DFT results

Q: What does DFT-HSE06 give for a random alloy of GdAl0.5Ga0.5O3 (Pnma)?
A: The calculated bandgap is 6.64 eV.

Task: estimate the DFT-r2SCAN result for Al₄PdLa (Pmma).
Answer: per-atom electron population of the occupied La(5d) states 2.5, lanthanum 5d band centre (filled states only, Fermi level at zero) -2.40 eV, per-atom electron population of the occupied La(4f) states 0.2, lanthanum 4f band centre (filled states only, Fermi level at zero) -1.73 eV, per-atom electron population of the occupied Pd(4d) states 9.3 and palladium 4d band centre (filled states only, Fermi level at zero) -4.92 eV

Q: What does r²SCAN with spin–orbit coupling give for Pd₆VTe (P4/mmm)?
A: The magnetocrystalline anisotropy (MCA) is 0.34 meV per magnetic atom.

Task: estimate the r²SCAN with HSE06 band edges result for the ZnTe (001)–Mo₃Si interface (remark: this method failed a lab check: a barrier's change between two contacts on one III–V crystal; this method failed a lab check: a barrier's change between two nitrides or other such compounds on Si or Ge).
Answer: φBn 1.21 eV and φBp 0.75 eV

Q: What does DFT-r2SCAN give for Rh₂Ti₆N (P2₁/c)?
A: The unscreened free-carrier plasma energy ħω_p is 2.68 eV, the minimum principal-axis bare plasma energy ħω_p,min is 2.51 eV, the position of the lowest plasmon resonance is 13.79 eV, the solar-weighted absorptance of an optically thick sample is 45 %, the visible transmittance T_vis at a film thickness of 10 nm is 27 % and the spectral width of the indefinite-permittivity range is 0.00 eV.

Q: What does r²SCAN+rVV10 give for NpSc₂Rb₃Te₆ (C2/m)?
A: The energy above hull (E_hull) is 11 meV atom⁻¹, the cohesive energy of the solid is 4.02 eV per atom, the D_calc is 5.28 g/cc and the SOC-corrected formation energy is -1.426 eV per atom.

Task: estimate the PET-MAD-S 1.6 (machine-learned potential) result for BaAg2AlS4 (I-42m).
Answer: compression modulus 57 GPa

Q: What does DFT-r2SCAN give for Pd₂MnZn₂O₈ (C2/m)?
A: The magnitude of e²qQ/h at the Mn site is 16.3 MHz and the highest pure quadrupole resonance frequency of manganese is 4.88 MHz.

Q: What does DFT-r2SCAN give for ScInN2 (P4/nmm) (-0.75% biaxial strain in the (001) plane)?
A: The lattice constant a is 3.221 Å, the unit cell dimension c is 9.240 Å, the D_calc is 6.505 g/cc, the avg. NN distance rNN is 2.245 Å, the minimum first-shell distance around N is 2.212 Å and the maximum first-shell N–neighbour separation r_max is 2.363 Å.

Q: What does DFT-r2SCAN give for AgB₄O₆F (C2)?
A: The wavenumber ν̃ of the most intense IR line is 1245 cm^-1, the infrared intensity IIR of the strongest IR-active phonon is 3126 km/mol, the infrared intensity sum is 10452 km/mol and the highest polar LO phonon frequency is 1550 cm^-1.

Q: What does DFT-r2SCAN give for Mg5TiRh6 (Cmmm)?
A: The imaginary dielectric function ε2 (interband only) at 0.5 eV is 60, the imaginary dielectric function ε2 (interband only) at 0.75 eV is 36, the imaginary dielectric function ε2 (interband only) at 1 eV is 20, the imaginary dielectric function ε2 (interband only) at 1.25 eV is 12, the imaginary dielectric function ε2 (interband only) at 1.5 eV is 14 and the imaginary dielectric function ε2 (interband only) at 2 eV is 18.

Experimentally, YRh3 (CeNi3 type, P63/mmc) has a band gap of 0 eV (a metal, no gap).
Task: estimate the DFT-HSE06 result for YRh3 (R-3m).
Answer: calculated bandgap 0.00 eV